a dielectric-dependent hybrid with spin–orbit coupling run on junction between AgTa0.25Nb0.75O3 and Sr0.5Pb0.5TiO3 on GdScO3(001) finished: hole barrier from the first layer into the second = -0.292 eV, calculated first layer's gap = 2.403 eV, calculated second layer's gap = 2.601 eV
HSE06 with spin–orbit coupling run on SrLaScO4 [Cmc21], electrons finished: Seebeck coefficient at 900 K (doping 1e+18 per cm³) = -673 μV/K, Seebeck coefficient at 900 K (doping 1e+19 per cm³) = -475 μV/K, Seebeck coefficient at 900 K (doping 1e+20 per cm³) = -284 μV/K, Seebeck coefficient at 900 K (doping 1e+21 per cm³) = -126 μV/K
r2SCAN run on BaBiO(BO3) [C2/m, monoclinic], evaluated at temperature T = 300 K finished: cubic forces at classical thermal displacements percent of harmonic = 15, four phonon percent of heat carrying phonons scattering = 10, tunnelling percent of conductivity = 14
r2SCAN+rVV10 run on film of YPd3(111) on Ti3Ge(101) finished: work of separation = 3.29 J/m², shortest distance across = 2.38 Å, contact potential = 0.41 eV
r2SCAN with HSE06 band edges run on W2B/GaN(0001) interface (remark: this method failed its lab check) finished: electron barrier = 1.02 eV, hole barrier = 2.13 eV
r2SCAN+rVV10 shifted to the HSE06 gap run on C6H4Cl3N [P21] finished: refractive index at long wavelengths = 1.85, electronic permittivity = 3.41, refractive index at 589 nm = 1.90, birefringence at long wavelengths = 0.314, birefringence at 589 nm = 0.355, Abbe number = 21
r2SCAN run on Au2MnGe [Pmma, orthorhombic] finished: states at the Fermi level per eV per atom of its element (Au 5d) = 0.077, states at the Fermi level per eV per atom of its element (Mn 3d) = 0.32, states at the Fermi level per eV per atom of its element (Ge 4s) = 0.059, states at the Fermi level per eV per atom of its element (Ge 4p) = 0.41
r2SCAN+rVV10 run on LiTl2AgTe2 [Ibam] finished: nearest neighbours (Li–Te) = 2.81 Å, nearest neighbours (Ag–Te) = 2.90 Å, nearest neighbours (Tl–Te) = 3.43 Å
HSE06 run on iron orthoniobate(100) surface [C2/m, monoclinic], O-terminated, with Nb beneath, from the bulk band edges finished: surface electron affinity = 6.6 eV
r2SCAN+rVV10 run on Pu2SnCl8 [C2/m, monoclinic], tin-119 Mössbauer spectra finished: isomer shift against CaSnO3 or SnO2 (Sn) = 4.35 mm/s, quadrupole splitting (Sn) = -0.66 mm/s, field gradient Vzz (Sn) = 7.97 ×10²¹ V/m², field gradient's asymmetry (Sn) = 0.02
r2SCAN run on Hf3Ni7 [P-1] finished: shear modulus = 56 GPa, Young's modulus = 153 GPa
r2SCAN+U run on NiCrF6 [R-3] finished: net moment = 0.0 μB per atom
r2SCAN run on In4BAs2PSb2 [Cm, monoclinic], -2.4% equibiaxial strain in (001), other strain components zero finished: lowest optical phonon at the zone centre (negative if imaginary) = 27.83 cm⁻¹
r2SCAN run on BaTe4O9 [C2/c, monoclinic] finished: highest polar longitudinal frequency = 793 cm-1
LDA run on Ni2CoAuSe8 [C2/m, monoclinic] (remark: doubtful: it includes the strain energy of another functional's geometry) finished: energy of formation = -0.2 eV per atom
r2SCAN run on CuMnSbS4 [Imma], at 300 K finished: frequency below which heat is carried in 100 nm grains (50%) = 51 cm-1, frequency below which heat is carried in 100 nm grains (90%) = 128 cm-1